carbon disulphide (Cmce, no. 64) by r2SCAN+D3(BJ) → volume of the conventional unit cell (12 atoms) 309.1 Å³
KTlTeCl₆ (P3̄1c, no. 163) by r2SCAN+rVV10 → volume of the unit cell 586.8 Å³, number of formula units Z 2
Si2GeN4 (P21/m) by PET-OMat-S (machine-learned potential) → unit-cell volume 158.0 Å³, number of formula units Z 2
gamma-CuTi-type TiAg by PET-OMAD-S (machine-learned potential) → unit cell volume 65.65 Å³, number of atoms in the cell 4, volume per atom 16.41 Å³
La₂AgSn₂ (P4/mbm, no. 127) by r²SCAN → unit cell volume 292.1 Å³, number of atoms in the cell 10, volume per atom 29.21 Å³
wurtzite AlN (P63mc) by PBE+D3 → unit-cell volume 41.68 Å³, number of formula units Z 2
CaHfN₂ (I4₁/amd, no. 141) by GGA-PBEsol → volume of the unit cell 201.7 Å³, number of atoms in the cell 16
ScRu₂Ga (Fm3̄m, no. 225) by GGA-PBEsol → unit cell volume (16 atoms) 232.5 Å³, volume per atom 14.53 Å³